Q: What does r²SCAN+rVV10 give for RbHgRhCl6 in P312?
A: The main component Vzz of the EFG tensor at Rb is -3.26 ×10²¹ V/m², the asymmetry parameter of the electric field gradient at Rb is 0.00, the absolute value of the nuclear quadrupole coupling constant of rubidium is 10.5 MHz, the max. NQR freq. (Rb) is 5.26 MHz, the main component Vzz of the EFG tensor at Rh is 0.46 ×10²¹ V/m² and the asymmetry parameter of the electric field gradient at Rh is 0.00.

Q: What does r2SCAN give for the Mössbauer hyperfine parameters of 99Ru in Ba3MnRu2O9 in P-3m1, trigonal?
A: The Ru Mössbauer isomer shift with respect to ruthenium metal is -0.03 mm/s, the eQV_zz(Ru) is -0.04 mm/s, the main component Vzz of the EFG tensor at Ru is -0.52 ×10²¹ V/m² and the asymmetry parameter of the electric field gradient at Ru is 0.00.

Q: What does r²SCAN+U give for KCrF3 (potassium chromium trifluoride) in P4/mmm, tetragonal?
A: The bulk elastic modulus is 70 GPa.

Q: What does r2SCAN give for α-LiNH2 in I-4 (remark: signs depend on the cell's orientation)?
A: The NLO coefficient d14 is -0.35 pm/V and the NLO coefficient d31 is 0.15 pm/V.

Task: estimate the r2SCAN result for the Mössbauer hyperfine parameters of 155Gd in TlGd2CuS4 in Cmcm, orthorhombic.
Answer: Gd isomer shift relative to the SmPd3 source 0.54 mm/s, eQV_zz(Gd) 0.88 mm/s, main component Vzz of the EFG tensor at Gd 1.99 ×10²¹ V/m² and asymmetry parameter of the electric field gradient at Gd 0.35

Q: What does r2SCAN give for ScIn2 in Cmmm, orthorhombic (remark: metallic, and in good metals electrons carry most of the heat)?
A: The κe (Wiedemann–Franz, 300 K) is 39 W/(m K), the B/G ratio is 1.68, the vl is 4.27 km/s, the transverse sound velocity is 2.46 km/s, the average elastic wave velocity vm is 2.73 km/s, the TD is 288 K and the minimum lattice contribution to the thermal conductivity is 0.64 W/(m K).

Q: What does r²SCAN+rVV10 with HSE06 band edges give for the Cmcm CaSO4(001)/F-43m GaP(110) heterointerface?
A: The hole barrier from the film into the substrate is -2.94 eV and the electron barrier from the substrate into the film is 3.06 eV.

Task: estimate the r²SCAN+rVV10 result for Cs2HgSiCl6 in Fm-3m, cubic.
Answer: ΔHf -1.61 eV/atom

Task: estimate the r²SCAN + SOC result for CeHf7O16 in P1, triclinic.
Answer: VB spin splitting 2 meV, α (VB spin splitting) 0.06 eV Å and spin-orbit-induced spin splitting in the conduction band 12 meV

Q: What does PBEsol+DMFT at 600 K with a fixed double counting, paramagnetic give for Co2Ga in Cmcm, orthorhombic (double counting: fixed, bands: pbesol, kelvin: 600)?
A: The DMFT bandgap Eg in the PM phase is 0.0 eV, the effective mass enhancement from dynamical mean-field theory is 2.54, the coefficient of the T-linear electronic heat capacity per formula unit in DMFT is 55.5 mJ/(mol K²), the largest long-lived local moment along one axis in paramagnetic DMFT is 0.99 μ_B and the max. local √⟨m_z²⟩ (DMFT) is 1.63 μ_B.

Q: What does r²SCAN+rVV10 and r²SCAN give for Ba2ZnS3 in Pnma, orthorhombic?
A: The effective longitudinal optical phonon frequency is 32 meV.

Q: What does PBEsol give for Y3AgZn2 in P-3m1, trigonal?
A: The electrical resistivity at 300 K is 61.6 micro-ohm cm.

Task: estimate the r2SCAN result for the LaNiAs (11-28) surface in P6_3/mmc, hexagonal (without spin polarization).
Answer: work function φ 3.19 eV

Q: What does r2SCAN give for Hf6AuGa in Pm-3, cubic?
A: The reflectivity at 450 nm is 59 %, the reflectivity at 550 nm is 67 %, the reflectivity at 633 nm is 68 % and the reflectivity at 650 nm is 68 %.

Task: estimate the r2SCAN result for the Pd3Zn5 (110) surface in Cmmm, orthorhombic (terminated by half a layer of Zn over Pd).
Answer: scalar surface stress ½ Tr f (positive if tensile) 1.4 N/m

Q: What does r2SCAN give for Y3ScRh4 in P4/mmm, tetragonal?
A: The average Y Bader charge is 1.60 e, the average Sc Bader charge is 1.59 e and the average Rh Bader charge is -1.60 e.